Computed values

Within DFT (r2SCAN), RuNi4Nb (space group F-43m) is found to have a saturation magnetization of 0.35 T and a spin polarisation P(EF) of -33 %.
Within DFT (r2SCAN), CaCu5-type Cu5Gd is found to have a saturation magnetization of 0.99 T and a spin polarisation P(EF) of 18 %.
Within DFT (r2SCAN), PtPd3Ni4 (space group I4/mmm) is found to have a saturation magnetization of 0.57 T and a spin polarisation P(EF) of -76 %.
Within DFT (r2SCAN), ZnFe4Ti3 (space group P4/mmm) is found to have a saturation magnetization of 0.51 T and a spin polarisation P(EF) of -4 %.
Within DFT (r2SCAN), FeMnV3 (space group C2/m) is found to have a saturation magnetization of 0.12 T and a spin polarisation P(EF) of 43 %.
Ag2LiF4 (space group Fddd) was studied in DFT (r2SCAN), where its saturation magnetization equals 0.12 T and its spin polarisation P(EF) equals -100 %.
Within r2SCAN+rVV10, K3YU2Te6 (space group C2/m) is found to have a saturation magnetization of 0.16 T.
Within DFT (r2SCAN), TiCu2AgS4 (space group I-42m) is found to have a saturation magnetization of 0.061 T and a spin polarisation P(EF) of -35 %.